Cs3LiCu2Te2S (space group Cmcm), Ni on Cu's site by r2SCAN, against HSE06's band edges → donor ionization energy 2.34 eV, acceptor ionization energy 2.08 eV, deepest defect energy level (above the VBM or below the CBM, whichever is closer) 0.67 eV, defect emission peak energy 1.65 eV, classical capture barrier 1.59 eV